DFT (r2SCAN) gives V2Ni2Rh (C2/m) an energy above hull of 86 meV/atom, a cohesive energy of 5.05 eV/atom, a states at Fermi level of 0.77 per eV per atom, an unenhanced Sommerfeld coefficient of 9.05 mJ/(mol K²) and a density of 8.76 g/cm³.
DFT (r2SCAN) predicts that Zr5Ir2In4 (Pbam) has an energy above hull of 0.0 meV/atom, a cohesive energy of 5.43 eV/atom, a states at Fermi level of 0.25 per eV per atom, an unenhanced Sommerfeld coefficient of 6.5 mJ/(mol K²), a density of 9.46 g/cm³ and a formation energy with spin-orbit coupling of -0.677 eV/atom.